formula	symmetry	method	Debye temperature from elastic constants [K]
Ag2Mo2O7	P-1	PBEsol	235.7